Hf$_4$WC$_5$ in R$\bar{3}$m / DFT-PBE / unit cell volume (hexagonal axes): 362.6 Å³ / number of atoms in the cell: 30
Ta$_2$Nb$_3$Mo$_2$ in R$\bar{3}$m / DFT (r2SCAN) / volume of the conventional unit cell (hexagonal axes): 361.8 Å³ / number of formula units Z: 3